Computed values

With DFT (r2SCAN), we obtain for Ni6AlSi (space group P4/mmm) a volume of 11 Å³/atom.